DFT results

BaO4PbV [Cmcm]; PBEsol+DMFT; Sommerfeld coefficient γ 37.534 mJ/(mol K²)
V2Pd5Pt [Pbam]; DFT (r2SCAN); E_above_hull 13 meV/atom; E_coh 4.77 eV/atom; density of states at the Fermi energy 0.74 per eV per atom; Sommerfeld constant without mass enhancement 13.92 mJ/(mol K²); crystal density 11.75 g/cm^3; ΔEf with SOC -0.324 eV/atom
AuMoZr2 [Fm-3m]; PBEsol+DMFT; Sommerfeld coefficient γ 8.780 mJ/(mol K²)
LaSc2MgAu4 [R-3m]; DFT (r2SCAN); E_above_hull 39 meV/atom; E_coh 4.22 eV/atom; density of states at the Fermi energy 0.53 per eV per atom; Sommerfeld constant without mass enhancement 10.08 mJ/(mol K²); crystal density 10.1 g/cm^3; ΔEf with SOC -0.822 eV/atom
GaHfMo [Imma]; PBEsol+DMFT; Sommerfeld coefficient γ 5.208 mJ/(mol K²)
CMo2SiY [Cmcm]; DFT (r2SCAN); E_above_hull 23 meV/atom; E_coh 6.02 eV/atom; density of states at the Fermi energy 0.44 per eV per atom; Sommerfeld constant without mass enhancement 5.20 mJ/(mol K²); crystal density 6.61 g/cm^3
B2Co5Sm2 [Cmcm]; DFT (r2SCAN); density of states at the Fermi energy 0.56 per eV per atom; Sommerfeld constant without mass enhancement 11.88 mJ/(mol K²); crystal density 9.03 g/cm^3; M_tot (excl. 4f) 1.61 μB per formula unit
beta-hafnium nitride chloride (HfNCl); r2SCAN+rVV10; constant-volume heat capacity at 50 K 11.7 J/(mol K); constant-volume heat capacity at 100 K 31.5 J/(mol K); constant-volume heat capacity at 200 K 50.4 J/(mol K); constant-volume heat capacity at 298 K 60.0 J/(mol K); constant-volume heat capacity at 600 K 70.2 J/(mol K); constant-volume heat capacity at 1000 K 72.9 J/(mol K)
WMo2Ta [P4/mmm]; DFT-PBEsol; lowest zone-center optical phonon frequency (negative if imaginary) 115.6 cm-1; isotropically averaged linear thermal expansion coefficient (TEC) at 300 K 4.757 10⁻⁶/K; linear thermal expansion coefficient perpendicular to the c axis at 300 K 4.524 10⁻⁶/K; linear thermal expansion coefficient parallel to the c axis at 300 K 5.224 10⁻⁶/K; thermodynamic Grüneisen parameter γth at 300 K 1.594; Cp(300 K) 95.16 J/(mol K)
Au4Ca2CuGa3 [P-4m2]; DFT (r2SCAN); E_above_hull 39 meV/atom; E_coh 3.57 eV/atom; density of states at the Fermi energy 0.41 per eV per atom; Sommerfeld constant without mass enhancement 9.8 mJ/(mol K²); crystal density 9.48 g/cm^3; ΔEf with SOC -0.558 eV/atom
CoGa2Nb [P4/mmm]; DFT (r2SCAN); E_above_hull 91 meV/atom; E_coh 4.46 eV/atom; density of states at the Fermi energy 0.32 per eV per atom; Sommerfeld constant without mass enhancement 3.00 mJ/(mol K²); crystal density 8.66 g/cm^3
Ba2In3Mg [Cm]; DFT (r2SCAN); E_above_hull 5 meV/atom; E_coh 2.71 eV/atom; density of states at the Fermi energy 0.46 per eV per atom; Sommerfeld constant without mass enhancement 6.54 mJ/(mol K²); crystal density 5.38 g/cm^3